Calculated properties

B2 ruthenium monoaluminide [#221] by DFT (r2SCAN) → root-mean-square Fermi velocity 6.50 10⁵ m/s